Simulation summary

- Co7CuTa3Ti [P3m1], cobalt-site iron (next to 6 Co), 1/21 substitution: PET-OMat-S (machine-learned potential) energy of substitution -0.03 eV
- Sc6OsTe2 [P-62m], I substituting for Te, 1 in 6: PET-OMat-S (machine-learned potential) energy of substitution 1.38 eV
- Cd3MgO8Zn4 [Pm], cadmium-site gallium (site 3 of 3), 1/6 substitution: HSE06 energy of substitution -1.59 eV
- In2SnO5 [Cmcm], Ga substituting for In, 1 in 8: r²SCAN+SOC (remark: doubtful: it includes the strain energy of another functional's geometry) energy of substitution -0.26 eV
- CaF6Ti [C2/m], calcium-site strontium, 1/4 substitution: PBEsol energy of substitution 0.12 eV
- CoFePt2 [Cmmm], iron-site ruthenium, 1/8 substitution: r²SCAN energy of substitution 1.02 eV
- Ga2AlPSb2 [Cm], As substituting for Sb, 1 in 10: PBEsol energy of substitution -0.41 eV
- In2OY4 [P21/m], oxygen-site phosphorus, 1/4 substitution: PBEsol energy of substitution 4.27 eV
- La4HfAs5 [I4], Zn substituting for As (next to 2 Hf and 4 La), 1 in 15: r²SCAN energy of substitution 3.28 eV
- InGaSe2 [P-6m2], Mg substituting for Ga (next to 1 In and 3 Se), 1 in 12: SevenNet-l3i5+D3(BJ) (machine-learned potential) energy of substitution -0.32 eV
- FHHgO [P212121], oxygen-site bromine, 1/8 substitution: r²SCAN+D3(BJ) energy of substitution 1.62 eV
- tetragonal SrTiO3 [I4/mcm], W substituting for Ti, 1 in 8: HSE06 (remark: doubtful: it includes the strain energy of another functional's geometry) energy of substitution 4.81 eV
- CoInNi2Sb [P-6m2], indium-site tin, 1/6 substitution: MACE-MPA-0 (machine-learned potential) energy of substitution -0.46 eV
- CZr2 [C2/m], carbon-site chlorine, 1/12 substitution: HSE06 (remark: doubtful: it includes the strain energy of another functional's geometry) energy of substitution 1.39 eV
- TaWS2Se2 [R3m], Te substituting for Se (next to 3 W), 1 in 8: optB88-vdW (remark: doubtful: it includes the strain energy of another functional's geometry) energy of substitution 0.78 eV
- Cr3Hf [C2/m], hafnium-site titanium (16-fold site), 1/9 substitution: mBEEF (remark: doubtful: it includes the strain energy of another functional's geometry) energy of substitution -0.06 eV